[r²SCAN+rVV10] AgSi3As5 (P21/c): volume of the conventional unit cell (72 atoms) = 1624 Å³
[r2SCAN] orthorhombic CoCuTiW (No. 47): volume of the conventional unit cell = 52.63 Å³, number of atoms in the cell = 4
[r²SCAN+rVV10] SrMg2P2 (P-3m1): volume of the conventional unit cell = 115.1 Å³, number of formula units Z = 1
[PBE] orthorhombic CN₂Ta₃ (No. 38): volume of the conventional unit cell (12 atoms) = 141.5 Å³
[PBE] NbN (P-62m): volume of the conventional unit cell (Z = 3) = 68.83 Å³
[PBEsol] Ag3Sb (Pmm2): volume of the conventional unit cell (Z = 1) = 75.43 Å³
[r2SCAN] TaNbC2 (P63/mmc): volume of the conventional unit cell (8 atoms) = 89.20 Å³, volume per atom = 11.15 Å³
[PBE] CuSbS2 (R-3m): volume of the conventional unit cell (hexagonal axes, Z = 3) = 229.5 Å³
[r²SCAN+rVV10] hexagonal Cu₄ErGe₄Y₃ (No. 186): volume of the conventional unit cell = 445.9 Å³, number of atoms in the cell = 24
[PBEsol] SrGa3Si (I4mm) (remark: doubtful: two programs disagree under PBEsol): volume of the conventional unit cell (Z = 2) = 203.1 Å³, volume per atom = 20.31 Å³
[optB86b-vdW] orthorhombic Si₄TaTi₃ (No. 47): volume of the conventional unit cell (8 atoms) = 118.6 Å³
[r²SCAN+rVV10] orthorhombic Cl₃Cs₂Rb (No. 71): volume of the conventional unit cell (12 atoms) = 472.0 Å³
[r2SCAN] W3B (Cmcm): volume of the conventional unit cell = 212.3 Å³, number of formula units Z = 4
[rev-vdW-DF2] tetragonal CuMo₂Nb₃ (No. 123): volume of the conventional unit cell = 96.87 Å³, number of atoms in the cell = 6, volume per atom = 16.15 Å³
[rSCAN] RbAgMgCl4 (I4mm): volume of the conventional unit cell (Z = 2) = 370.9 Å³
[r2SCAN] tetragonal AlCaGaSe₄ (No. 82): volume of the conventional unit cell (Z = 2) = 376.4 Å³
[r²SCAN+U] Cs2NaFeF6 (Fm-3m): volume of the conventional unit cell = 663.2 Å³, number of atoms in the cell = 40, volume per atom = 16.58 Å³
[r²SCAN+SOC] orthorhombic AlAuCu (No. 40): volume of the conventional unit cell (12 atoms) = 171.4 Å³
[GFN1-xTB (tight binding)] trigonal AsGa₆N₅ (No. 156): volume of the conventional unit cell (12 atoms) = 175.8 Å³, volume per atom = 14.65 Å³
[r²SCANh] hexagonal BPt₂ (No. 194): volume of the conventional unit cell (Z = 2) = 76.08 Å³
[PBE+U] zinc-blende MgSe (F-43m): volume of the conventional unit cell = 215.2 Å³, number of atoms in the cell = 8, volume per atom = 26.90 Å³
[r2SCAN] cubic F₆RhYb (No. 225): volume of the conventional unit cell (32 atoms) = 552.0 Å³, volume per atom = 17.25 Å³
[r2SCAN] Li3Ca2TaO6 (C2/m): volume of the conventional unit cell = 274.3 Å³, number of formula units Z = 2, volume per atom = 11.43 Å³
[PBEsol] cubic Ga₃Lu (No. 221): volume of the conventional unit cell = 70.98 Å³, number of formula units Z = 1
[r2SCAN] rhombohedral BK₃N₂ (No. 167): volume of the conventional unit cell (hexagonal axes) = 686.9 Å³, number of formula units Z = 6, volume per atom = 19.08 Å³
[vdW-DF2] monoclinic Li₂MoO₆Te (No. 14): volume of the conventional unit cell (40 atoms) = 526.4 Å³
[PET-MAD-S 1.6 (machine-learned potential)] trigonal Al₂Ge₂Sr (No. 164): volume of the conventional unit cell (5 atoms) = 116.0 Å³
[MS2] rhombohedral LiNO₃ (No. 167): volume of the conventional unit cell (hexagonal axes, Z = 6) = 285.0 Å³
[rev-vdW-DF2] orthorhombic Cl₄Cr₄OS₃ (No. 25): volume of the conventional unit cell = 227.8 Å³, number of formula units Z = 1
[r2SCAN] tetragonal PtSiSm (No. 109): volume of the conventional unit cell = 255.9 Å³, number of atoms in the cell = 12, volume per atom = 21.32 Å³
[r2SCAN] AlB2-type TaB2 (P6/mmm): volume of the conventional unit cell = 27.34 Å³, number of atoms in the cell = 3
[r²SCAN+rVV10] orthorhombic CdCl₃FRb₂ (No. 71): volume of the conventional unit cell (14 atoms) = 376.9 Å³